Calculated properties

GdY$_3$Fe$_4$O$_{12}$ (Pm) by r2SCAN -> average spin moment m$_s$ per Gd site including the moments it induces 6.99 μB
RbTl$_2$VCl$_5$ (Immm) by r2SCAN+U+rVV10 -> average spin moment m$_s$ per V site including the moments it induces 3 μB